Calculated properties

r2SCAN meta-GGA gives AlFeCa₂O₆ in P2₁/c a total spin moment per formula unit of 0.00 μB. DFT (PBEsol) gives InPd₆V in P4/mmm a total spin moment per formula unit of 0.14 μB. r2SCAN meta-GGA gives Be₃Pt₄ in I4₁/amd a total spin moment per formula unit of 0.00 μB. r2SCAN meta-GGA predicts that Co3Ru3In2Al4 in P4/mmm has a total spin moment per formula unit of 0.00 μB. r2SCAN meta-GGA gives MgC2 in P42/mnm a total spin moment per formula unit of 0.00 μB. r2SCAN-L predicts that Mn3Si in Pm-3n (remark: other calculations of this phase find no net moment) has a total spin moment per formula unit of 2.75 μB. r2SCAN meta-GGA predicts that MnCeSi₂ in Cmcm has a total spin moment per formula unit of 0.00 μB. r2SCAN meta-GGA gives FeYC₂ in P4/nmm (remark: another spin order may be lower) a total spin moment per formula unit of 2.08 μB.